Cd4SeTe3 (P-4m2) was studied in GGA-PBEsol (remark: doubtful), where its volume of the unit cell equals 261.2 Å³ and its number of formula units Z equals 1.